I4/mcm CuAl2(101) on Pm-3m RbAu(110) was studied in r2SCAN+rVV10 (remark: this method failed a lab check: work of separation), where its work of interfacial separation equals 1.35 J/m2. Within r2SCAN+rVV10, bilayer ScHCl is found to have an interlayer separation energy of 0.240 J/m2, a shear stiffness of 11.8 GPa/nm and a vertical gap between the layers' outermost atomic centres of 3.06 Å. Within r2SCAN+rVV10, TiRe(110)/Ni$_3$B(011) is found to have a work of interfacial separation of 5.14 J/m2, a shortest nearest-neighbor distance across the interface of 2.15 Å and a work function of TiRe minus that of Ni$_3$B of -0.11 eV. HfRu(100)/MgO(100) was studied in r2SCAN+rVV10 (remark: this method failed a lab check: work of separation), where its work of interfacial separation equals 1.38 J/m2. CuGaTe$_2$(110)/cubic CdSe(110) was studied in r2SCAN+rVV10, where its work of separation (WoS) equals 0.93 J/m2, its distance between the closest film and substrate atoms equals 2.40 Å and its interfacial dipole equals -0.11 eV. RbSmS$_2$(0001)/SrS(100) was studied in r2SCAN+rVV10, where its work of interfacial separation equals 0.164 J/m2, its shortest nearest-neighbor distance across the interface equals 3.51 Å and its interfacial dipole equals -0.196 eV. Within r2SCAN+rVV10, Fd-3m La2Zr2O7(110) on Fd-3m Ca2Nb2O7(110) is found to have a work of interfacial separation of 2.88 J/m2, a shortest nearest-neighbor distance across the interface of 1.97 Å and an interfacial dipole of -1.01 eV. Within r2SCAN+rVV10, Ir$_4$Si$_5$(001)/MgF$_2$(100) (remark: this method failed a lab check: work of separation) is found to have a work of interfacial separation of 0.59 J/m2.